Compound & Space group & Method & Volume of the unit cell (hexagonal axes) [Å³] & Number of formula units Z \\
\hline
PbGeAs2 & #160 & PET-OMat-S+D3(BJ) (machine-learned potential) & 361.9 & 3 \\